Calculated properties

rhombohedral BaTiO3 [#160], p-type transport by HSE06+SOC → (S²σ/τ)_max at T = 300 K 37 ×10¹⁰ W/(m K² s), (S²σ/τ)_max at T = 600 K 68 ×10¹⁰ W/(m K² s), (S²σ/τ)_max at T = 900 K 90 ×10¹⁰ W/(m K² s)
Zn3Ga2Si3N8 [#35], neutral N vacancy defect (VN) (next to 1 Ga, 1 Si and 2 Zn), 32-atom simulation cell by r²SCAN → mean outward relaxation of the nearest neighbours around the defect -0.021 Å, largest host-atom relaxation distance 0.339 Å
TaIr5 [#65] by r²SCAN → formation energy from the elements -0.45 eV/atom
La3Y2NbN6 [C2/m] by r²SCAN → La 5d contribution to N(E_F) in states per eV per La atom 0.40, La 4f contribution to N(E_F) in states per eV per La atom 0.072, Y 4d contribution to N(E_F) in states per eV per Y atom 0.22, Nb 4d contribution to N(E_F) in states per eV per Nb atom 0.37, N 2p contribution to N(E_F) in states per eV per N atom 0.079
ScB2C2 [#55] by r²SCAN → vibrational free energy at 50 K 118 meV atom⁻¹, vibrational free energy at 100 K 118 meV atom⁻¹, vibrational free energy at 200 K 115 meV atom⁻¹, vibrational free energy at 298 K 107 meV atom⁻¹, vibrational free energy at 600 K 58 meV atom⁻¹, vibrational free energy at 1000 K -54 meV atom⁻¹
IrF4 [#64] by r²SCAN+rVV10 → m_h* along a 9.0 m₀, hole effective mass along b 10 m₀, hole mass parallel to the c-axis 11 m₀
Sb3AsI12Br8Cl24 [#2] by r²SCAN+D4 → formation energy from the elements -0.47 eV/atom
NaAlW2O8 [#15] by r²SCAN → elastic constant C44 29.2 GPa, elastic constant C55 24.7 GPa, elastic constant C66 32.0 GPa, elastic constant C15 -0.5 GPa, elastic constant C25 -16.3 GPa, elastic constant C35 -8.0 GPa
C5H3AgO3 [P21/c] by r²SCAN+rVV10 shifted to the HSE06 gap → static index of refraction (electronic only) 1.84, electronic dielectric constant 3.37, real refractive index (589 nm) 1.88, optical birefringence (λ → ∞) 0.209, birefringence at 589 nm 0.223, reciprocal dispersive power 25
Ca6Co(CN2)2N3 [#18], calculated at 600 K by r²SCAN → C_V 2.53 MJ/(m³ K), anharmonic phonon line width in % of frequency (heat-capacity-weighted average) 6.7
ZrMo2O8 [C2/m], Zr on Mo's site by r²SCAN+rVV10 with HSE06 band edges → (3+/4+) transition level above the valence band 1.27 eV, (3+/4+) transition level below the conduction band 3.01 eV, (2+/3+) triple donor level above the valence band 1.38 eV, (2+/3+) triple donor level below the conduction band 2.90 eV, (1+/2+) double donor level above the valence band 1.73 eV, (1+/2+) double donor level below the conduction band 2.56 eV
Rb2KWO3F3 [#42] by r²SCAN → atomic volume 18.0 Å^3/atom
YSc2Ag [Immm] by r²SCAN → EFG tensor eigenvalue V_zz for Ag -3.03 ×10²¹ V/m², Ag quadrupolar asymmetry parameter η_Q 0.81
TiMoCN [#99], same cell size and shape as TiNbCN by HSE06 → DOS within ~0.2 eV of E_F 0.448 states/eV per atom
LaLu3W6O24 [P1] by PBEsol → formation energy from the elements -2.66 eV/atom
Rb2LiNbSe4 [Fddd] by r²SCAN+rVV10 shifted to the HSE06 gap → refractive index n_a at 589 nm 2.52, refractive index n_b at 589 nm 2.44, refractive index at 589 nm for light polarized along c 2.38
RbCaH2F [#123] by PET-MAD-S 1.6+D3(BJ) (machine-learned potential) → isotropic shear modulus μ (Hill approximation) 26.37 GPa, polycrystalline Young's modulus (Hill) 62.35 GPa, stiffness matrix element C11 65.78 GPa, stiffness matrix element C12 3.88 GPa, stiffness matrix element C13 12.21 GPa, stiffness matrix element C33 121.8 GPa
TmNi4Cd(110) surface [#216], top layer TmNi2Cd, then 2 Ni by r²SCAN → work function 3.78 eV
CoNi3Si4 [#6] by r²SCAN → average volume of cobalt atoms by Bader partitioning 12.0 Å^3, average volume of nickel atoms by Bader partitioning 12.0 Å^3, average volume of silicon atoms by Bader partitioning 11.6 Å^3
SnGeTe2 [Pm], electrons by r²SCAN+SOC (remark: The undoped crystal's own electrons and holes change the coefficient by 10 μV/K or more up to 10¹⁸ per cm³ at 300 K, up to 10¹⁹ at 600 K and up to 10²⁰ at 900 K, and the second set's often at heavier doping and lower temperature too. Those values, of which some even have their sign reversed, hang on the gap, and on giving electrons and holes the same relaxation time. r2SCAN usually makes a gap too narrow. HSE06 gives these bands a gap of 0.16 eV) → Seebeck coefficient (1e+19 cm⁻³ doping, 600 K) -214 μV K⁻¹, Seebeck coefficient (1e+20 cm⁻³ doping, 600 K) -172 μV K⁻¹, Seebeck coefficient (1e+21 cm⁻³ doping, 600 K) -105 μV K⁻¹
Aurivillius-phase SrBi2Ta2O9 [#36] by r²SCAN → computed band gap of the nonpolar reference structure 2.86 eV
RbTl2PuBr6 [#14] by r²SCAN+U → closest Pu–Br contact distance 2.88 Å, closest Tl–Br contact distance 3.26 Å, closest Rb–Br contact distance 3.35 Å
C14H6CrO6S [#2] by r²SCAN+rVV10 → EFG tensor eigenvalue V_zz for Cr 4.34 ×10²¹ V/m², Cr quadrupolar asymmetry parameter η_Q 0.10, magnitude of C_Q(Cr) 15.7 MHz, position of the highest-frequency peak in the chromium NQR spectrum 7.88 MHz, EFG tensor eigenvalue V_zz for S 15.7 ×10²¹ V/m², S quadrupolar asymmetry parameter η_Q 0.53
HfSnO4 [#11] by PET-OMAD-S (machine-learned potential) → B_0 153 GPa
Rb2Ag2ZrSe4 [C222] by HSE06 → computed energy gap 2.55 eV
Ta5Ga3 [I4/mcm] by r²SCAN → shortest Ga–Ga distance 2.53 Å, closest Ta–Ga contact distance 2.62 Å
Ca2VO4Cl [#57], Pm replacing Ca (Pm(Ca)), 4c site at fractional coordinates (0.12, 0.25, 0), growth optimized for forming this defect by r²SCAN with HSE06 band edges (remark: further charges may be stable) → formation energy (charge +1, Fermi level at VBM) -3.29 eV
CaV4S8 [Cm] by r²SCAN → average volume of calcium atoms by Bader partitioning 13.9 Å^3, average volume of vanadium atoms by Bader partitioning 9.1 Å^3, average volume of sulfur atoms by Bader partitioning 27.0 Å^3
beta-Si3N4 [#176], O-vacancy pair (O(i)–Vac(Si)) by PBE0 (remark: the host may rearrange around v_Si–O_i(-5); v_Si–O_i(-5) may not be converged; the host may rearrange around v_Si–O_i(-6); v_Si–O_i(-6) may not be converged; v_Si–O_i can rearrange into a lower defect) → (6−/5−) transition level above the valence band 4.64 eV
Al2Sn2O7 [C2/c] by revTPSS (remark: doubtful: it includes the strain energy of another functional's geometry) → formation energy from the elements -2.22 eV/atom
CsKTiSeS2 [#12] by r²SCAN+rVV10 shifted to the HSE06 gap → static index of refraction (electronic only) 2.07, electronic dielectric constant 4.30, real refractive index (589 nm) 2.23, optical birefringence (λ → ∞) 0.228, birefringence at 589 nm 0.276, direct-transition absorption onset at α = 1 × 10⁴ cm⁻¹ 2.44 eV
SrCu2Cd [#166] by PBEsol (remark: doubtful) → ρλ along the c-axis 23.20 10⁻¹⁶ Ω m²